Computed values

| compound | symmetry | case | method | remark | result | experiment |
|---|---|---|---|---|---|---|
| α-Li2MnSnS4 | - | - | r²SCAN | - | calculated least direct gap 2.27 eV; calculated band gap with spin-orbit coupling 2.24 eV | - |
| Ba1 Be2 Co1 F8 | No. 12 | - | HSE | - | calculated least direct gap 5.27 eV | - |
| Cs2La2CeS6 | C2/m | - | HSE | - | calculated least direct gap 2.54 eV; calculated band gap with spin-orbit coupling 2.46 eV | - |
| C4H5ErN2O7S | P21/c | - | HSE | 4f levels left out | calculated least direct gap 4.80 eV | - |
| Br4 Hg1 Zn1 | No. 88 | - | HSE | - | calculated least direct gap 3.04 eV; calculated band gap with spin-orbit coupling 2.88 eV; calculated least direct gap with spin-orbit coupling 2.88 eV | - |
| Mo1 S2 Te2 W1 | No. 187 | - | HSE | - | calculated least direct gap 0.38 eV; calculated band gap with spin-orbit coupling 0.11 eV; calculated least direct gap with spin-orbit coupling 0.20 eV | - |
| Cl3 K2 Na1 | No. 164 | - | HSE | - | calculated least direct gap 6.54 eV | - |
| F6 Hg3 S2 Te1 | No. 164 | - | HSE | - | calculated least direct gap 2.69 eV; calculated band gap with spin-orbit coupling 2.48 eV; calculated least direct gap with spin-orbit coupling 2.68 eV | - |
| Cs2Rb5Au3O2 | I4/mmm | - | HSE | - | calculated least direct gap 1.40 eV; calculated band gap with spin-orbit coupling 1.27 eV; calculated least direct gap with spin-orbit coupling 1.36 eV | - |
| O9 Sc4 V2 | No. 165 | - | HSE | - | calculated least direct gap 2.95 eV; density 4.24 g/cm³; energy above competing phases 48 meV/atom | - |
| Na3Tl3PdO8 | R-3m | - | HSE | - | calculated least direct gap 2.32 eV; calculated band gap with spin-orbit coupling 2.29 eV; calculated least direct gap with spin-orbit coupling 2.29 eV | - |
| Cu3 Fe1 O9 Rh4 | No. 187 | - | r²SCAN+U | - | calculated least direct gap 1.15 eV | - |
| Co2 Ir1 O6 | No. 136 | - | HSE | - | calculated least direct gap 1.27 eV | - |
| kyawthuite (BiSbO4) | - | - | HSE | - | calculated least direct gap 3.72 eV; calculated band gap with spin-orbit coupling 3.46 eV; calculated least direct gap with spin-orbit coupling 3.49 eV | - |
| C12H18NiO4 | No. 2 | - | HSE | - | calculated least direct gap 3.71 eV; calculated band gap with spin-orbit coupling 3.64 eV | - |
| NaCl-type KI | - | geometry: r2SCAN-rVV10 | B3LYP | - | calculated least direct gap 5.39 eV | band gap 6.3 eV (rocksalt, 80 K, direct, Γ15(3/2)-Γ1 interband threshold, optical absorption) |
| Li5 O4 Tl1 | No. 137 | - | HSE | - | calculated least direct gap 3.30 eV; calculated band gap with spin-orbit coupling 3.31 eV; calculated least direct gap with spin-orbit coupling 3.31 eV | - |
| Ag1 Rb1 Te3 U1 | No. 63 | - | r²SCAN+rVV10 | - | calculated least direct gap 0.56 eV; calculated band gap with spin-orbit coupling 0.43 eV | - |
| KBiP4O12 | P21/c | - | HSE | - | calculated least direct gap 6.61 eV; calculated band gap with spin-orbit coupling 5.32 eV; calculated least direct gap with spin-orbit coupling 5.34 eV | - |
| half-Heusler HfCoSb | F-43m | - | r²SCAN0 | - | calculated least direct gap 3.35 eV | - |
| K2Pd3Se4 | Fddd | - | HSE | - | calculated least direct gap 1.62 eV; calculated band gap with spin-orbit coupling 1.45 eV | - |
| C14H15N5S2 | No. 2 | - | HSE | - | calculated least direct gap 3.00 eV; calculated band gap with spin-orbit coupling 2.95 eV | - |
| O9 W2 Zn3 | No. 11 | - | HSE | - | calculated least direct gap 5.37 eV; density 5.53 g/cm³; energy above competing phases 21 meV/atom | - |
| Ga2 Si1 Te1 | No. 122 | - | GW (G0W0 from r²SCAN) | - | calculated least direct gap 1.68 eV; quasiparticle weight at valence top 0.77; quasiparticle weight at conduction bottom 0.78; calculated band gap with spin-orbit coupling 1.43 eV; calculated least direct gap with spin-orbit coupling 1.54 eV | - |